{"compound": "NbW4TiC6", "space_group": "P-6m2", "method": "hybrid DFT (HSE06)", "remark": "another spin order may be lower", "magnetic moment [μB per formula unit]": 0.86}
{"compound": "intermetallic Ni4Pd15Au", "space_group": "P4/mmm, no. 123", "method": "DFT (r2SCAN)", "magnetic moment [μB per formula unit]": 8.90}
{"compound": "lithium lutetium sulfide LiLuS2", "space_group": "R-3m, no. 166", "method": "DFT (r2SCAN)", "magnetic moment [μB per formula unit]": 0.00}
{"compound": "zirconium titanium nickel arsenide ZrTi2Ni3As", "space_group": "P4/nmm, no. 129", "method": "DFT (r2SCAN)", "remark": "the magnetic order is undecided", "magnetic moment [μB per formula unit]": 0.00}
{"compound": "CsNaPbO3", "space_group": "C2/c", "method": "r2SCAN+rVV10", "magnetic moment [μB per formula unit]": 0.00}
{"compound": "intermetallic NiCuAl2", "space_group": "Fm-3m, no. 225", "method": "r2SCAN+rVV10", "magnetic moment [μB per formula unit]": 0.00}
{"compound": "intermetallic V6NiPt", "space_group": "Pm-3, no. 200", "method": "DFT (r2SCAN)", "magnetic moment [μB per formula unit]": 0.00}
{"compound": "Ca12Cr11TaO48", "space_group": "C222", "method": "r2SCANh", "remark": "the magnetic order is undecided", "magnetic moment [μB per formula unit]": 1.00}
{"compound": "Cd2OCl2", "space_group": "Fddd, no. 70", "method": "r2SCAN+rVV10", "magnetic moment [μB per formula unit]": 0.00}
{"compound": "Cr3Co3SiAs2", "space_group": "P-62m", "method": "DFT-PBE", "magnetic moment [μB per formula unit]": 3.08}
{"compound": "intermetallic CoCu5", "space_group": "P2/m, no. 10", "method": "hybrid DFT (HSE06)", "remark": "another spin order may be lower", "magnetic moment [μB per formula unit]": 1.98}
{"compound": "intermetallic MnCuGa", "space_group": "P63/mmc, no. 194", "method": "DFT (r2SCAN)", "magnetic moment [μB per formula unit]": 0.00}
{"compound": "NaCaCuFeO4", "space_group": "Pmmm, no. 47", "method": "r2SCAN+U", "magnetic moment [μB per formula unit]": 0.00}
{"compound": "intermetallic Mo2Zn3Ga", "space_group": "P4132, no. 213", "method": "DFT (r2SCAN)", "magnetic moment [μB per formula unit]": 0.00}
{"compound": "HoCuPF", "space_group": "P4/nmm", "method": "DFT (r2SCAN)", "remark": "4f moments left out", "magnetic moment [μB per formula unit]": 0.00}
{"compound": "NaHoGe2Te4", "space_group": "Pm, no. 6", "method": "r2SCAN+rVV10", "remark": "4f moments left out", "magnetic moment [μB per formula unit]": 0.00}
{"compound": "magnesium manganese phosphide MgMn2P2", "space_group": "P-4m2, no. 115", "method": "r2SCAN+rVV10", "magnetic moment [μB per formula unit]": 0.00}
{"compound": "AgZn2InPo4", "space_group": "I-42m, no. 121", "method": "DFT (r2SCAN)", "magnetic moment [μB per formula unit]": 0.00}
{"compound": "yttrium nickel manganese oxide Y4NiMn3O12", "space_group": "P-1, no. 2", "method": "r2SCAN+rVV10", "magnetic moment [μB per formula unit]": 13.0}
{"compound": "C2H5ClCuO4", "space_group": "P21/c", "method": "r2SCAN+rVV10", "magnetic moment [μB per formula unit]": 1.00}
{"compound": "intermetallic RhPtAl2", "space_group": "Fm-3m, no. 225", "method": "DFT (r2SCAN)", "magnetic moment [μB per formula unit]": 0.00}
{"compound": "γ-CuI", "method": "HSEsol", "magnetic moment [μB per formula unit]": 0.00}
{"compound": "manganese aluminum silicide Mn2Al3Si2", "space_group": "Cm, no. 8", "method": "DFT (r2SCAN)", "magnetic moment [μB per formula unit]": 0.00}
{"compound": "intermetallic Co5Ni2Rh", "space_group": "Pmmn, no. 59", "method": "DFT (r2SCAN)", "magnetic moment [μB per formula unit]": 11.51}